Formula, Space group, Theory, Result
Zn3S2Se, Cc, PET-OMat-S (machine-learned potential), unit cell volume (24 atoms) 510.7 Å³; volume per atom 21.28 Å³
Ba5SbI4, I4/m, r2SCAN, cell volume (Z = 2) 866.4 Å³; volume per atom 43.32 Å³
Au4BaK, #191, r2SCAN+rVV10, unit-cell volume (Z = 1) 162.3 Å³
Fe4Ir, I4/m, r2SCAN, conventional cell volume 124.5 Å³; number of atoms in the cell 10